With r²SCAN, we obtain for SmCu2Sn2 [P4/nmm] a ħω_p of 4.48 eV, a Fermi-surface rms average of vF of 6.96 ×10⁵ m/s, a resistivity–mean free path product (ρλ) of 18.0 ×10⁻¹⁶ Ω m², a minimum plasma energy ħω_p of 3.76 eV, a Drude plasma energy (maximum over directions) of 4.81 eV and a resistivity scaling figure of merit ρλ for the best axis of 16.0 ×10⁻¹⁶ Ω m². Calculations on TiSi2(001) (Fddd)/TiIr3(111) (Pm-3m) with r2SCAN+rVV10 yield an ideal work of separation of 5.30 J/m², a shortest nearest-neighbour distance across the interface of 2.41 Å and a junction contact potential of -1.39 eV. Calculations on GdI3 [C2/m] with r2SCAN+rVV10 yield a mean Bader basin volume V_Bader of Gd of 18.1 Å3 and a mean Bader basin volume V_Bader of I of 51.1 Å3. Calculations on CoCr(BO3)2 [R-3] with GW (G₀W₀@r2SCAN) yield a theoretical band-gap energy of 2.83 eV.